Simulation summary

PBEsol run on SrPtSb-type BaPtAs finished: net magnetic moment = 0.00 μB per formula unit
r2SCAN+D4 run on tetragonal AgCuI2 (P-4m2) finished: net magnetic moment = 0.00 μB per formula unit
AM05 run on CoMgAl4O8 (F-43m) (remark: another spin order may be lower) finished: net magnetic moment = 3.00 μB per formula unit
r2SCAN+rVV10 run on rhombohedral SnSb2Te4 (R-3m) finished: net magnetic moment = 0.00 μB per formula unit
r²SCAN run on tetragonal LaPrV2O6 (P4/mmm) (remark: doubtful; another spin order may be lower) finished: net magnetic moment = 6.0 μB per formula unit
r2SCAN+rVV10 run on tetragonal K2In2BiAs (P4/nmm) finished: net magnetic moment = 0.00 μB per formula unit
PBE run on NiAs-type IrSn (P63/mmc) finished: net magnetic moment = 0.00 μB per formula unit
r²SCAN run on monoclinic RhPtGa2 (P21) finished: net magnetic moment = 0.00 μB per formula unit